formula & space group & case & functional & result \\
\hline
Na2CrF4 & P21/c & (11-1) surface & r²SCAN & surface energy per unit area 0.30 J/m² \\
Al16Pt7Ti6 & Fm-3m & (100) slab, outermost layer a half layer of Pt, subsurface Ti & r²SCAN & direction-averaged surface stress (tensile positive) 1.7 N/m \\
CsHSeO4 & P21/c & - & r²SCAN & volume 17.7 Å^3/atom \\
Pd6PtTa2 & C2/m & - & r²SCAN & PDOS(E_F) of tantalum 5d orbitals per eV per atom of Ta 0.81; PDOS(E_F) of palladium 4d orbitals per eV per atom of Pd 0.26; PDOS(E_F) of platinum 5d orbitals per eV per atom of Pt 0.27 \\